DFT results

When CaIn2 (P63/mmc) is calculated with r2SCAN+rVV10, the intraband plasma frequency maximised over crystal directions is 2.34 eV and the largest minus smallest principal plasma frequency is 0.76 eV.
When hexagonal copper(II) sulphide is calculated with r2SCAN+rVV10, the intraband plasma frequency maximised over crystal directions is 4.12 eV and the largest minus smallest principal plasma frequency is 2.61 eV.
We ran r2SCAN+rVV10 on tetragonal NdPt2Ge2 (I4/mmm, no. 139) and found that its intraband plasma frequency maximised over crystal directions is 6.16 eV and its largest minus smallest principal plasma frequency is 1.43 eV.
We ran r2SCAN+rVV10 on hexagonal K2SrAu3Sb3 (P63/mcm, no. 193) and found that its intraband plasma frequency maximised over crystal directions is 4.36 eV and its largest minus smallest principal plasma frequency is 3.67 eV.
We ran r2SCAN+rVV10 on trigonal Ba2AcAu3Si3 (P3m1, no. 156) and found that its intraband plasma frequency maximised over crystal directions is 4.70 eV and its largest minus smallest principal plasma frequency is 4.19 eV.
We ran r2SCAN+rVV10 on rhombohedral PdPtTe2 (R3m, no. 160) and found that its intraband plasma frequency maximised over crystal directions is 6.70 eV and its mean plasma frequency ω_p,∥ parallel to the layers is 6.70 eV.
When 211 MAX phase Ta2AlC is calculated with r2SCAN+rVV10, the intraband plasma frequency maximised over crystal directions is 5.92 eV and the largest minus smallest principal plasma frequency is 3.46 eV.
We ran r2SCAN+rVV10 on trigonal LaCu4PO (P-3, no. 147) and found that its intraband plasma frequency maximised over crystal directions is 2.78 eV and its largest minus smallest principal plasma frequency is 1.71 eV.
We ran r2SCAN+rVV10 on tetragonal La2H5 (P4/nmm, no. 129) and found that its intraband plasma frequency maximised over crystal directions is 2.93 eV and its largest minus smallest principal plasma frequency is 1.22 eV.
We ran r2SCAN+rVV10 on trigonal Pb2PdMo2Se4 (P-3m1, no. 164) and found that its intraband plasma frequency maximised over crystal directions is 4.63 eV and its mean plasma frequency ω_p,∥ parallel to the layers is 4.63 eV.
When rhombohedral Pr2Pt2Te (R-3m, no. 166) is calculated with r2SCAN+rVV10, the intraband plasma frequency maximised over crystal directions is 0.60 eV and the largest minus smallest principal plasma frequency is 0.09 eV.
We ran r2SCAN+rVV10 on hexagonal Ti3Te4 (P63/m, no. 176) and found that its intraband plasma frequency maximised over crystal directions is 1.94 eV and its anisotropy ratio of the plasma frequency (max/min) is 1.96.
We ran r2SCAN+rVV10 on orthorhombic W3NiB3 (Cmcm, no. 63) and found that its intraband plasma frequency maximised over crystal directions is 4.42 eV and its anisotropy ratio of the plasma frequency (max/min) is 1.14.
We ran r2SCAN+rVV10 on YIrC (P42/mmc) and found that its intraband plasma frequency maximised over crystal directions is 5.59 eV and its largest minus smallest principal plasma frequency is 2.55 eV.
We ran r2SCAN+rVV10 on tetragonal Ca2PdH5 (I4mm, no. 107) and found that its intraband plasma frequency maximised over crystal directions is 3.78 eV and its largest minus smallest principal plasma frequency is 3.30 eV.
We ran r2SCAN+rVV10 on Ba2Ga2I (P63/mmc) and found that its intraband plasma frequency maximised over crystal directions is 2.35 eV and its middle plasma frequency divided by the lowest is 2.1.